DFT results

According to MACE-MPA-0 (machine-learned potential), InS [I4/mcm] has a volume of the conventional unit cell (Z = 8) of 432.0 Å³.
At the GGA-PBEsol level, rhombohedral YCoF$_6$ [#148] (remark: doubtful: two programs disagree under PBEsol) shows a volume of the conventional unit cell (hexagonal axes, Z = 3) of 391.7 Å³.
According to PBE+D3, Cd2AsBr [R3m] has a volume of the conventional unit cell (hexagonal axes, 12 atoms) of 380.4 Å³.
At the r2SCAN+U level, MnCo2NaO6 [P1] shows a volume of the conventional unit cell (Z = 1) of 115.9 Å³.
At the HSE06 hybrid DFT level, LiHfRhPb [F-43m] shows a volume of the conventional unit cell of 271.4 Å³ and a number of formula units Z of 4.
According to GGA-PBEsol, ZrGaAl2 [I4/mmm] has a volume of the conventional unit cell of 137.9 Å³, a number of formula units Z of 2 and a volume per atom of 17.24 Å³.
At the HSE06+D3 level, monoclinic Na$_2$HfSe$_3$ [#12] shows a volume of the conventional unit cell (24 atoms) of 532.8 Å³.
According to r2SCAN meta-GGA, cubic Lu$_{13}$Ni$_6$ [#204] has a volume of the conventional unit cell of 872.9 Å³ and a number of formula units Z of 2.